DFT results

r2SCAN+rVV10 with HSE06 band edges run on Ag2O(110)/K2PdCl6(110) finished: valence offset (film less substrate) = 1.09 eV, conduction offset (film less substrate) = -0.02 eV